Calculated properties

compound, symmetry, theory, formation enthalpy [eV/atom]
Hf3S2SeTe3, R3, rVV10, -1.15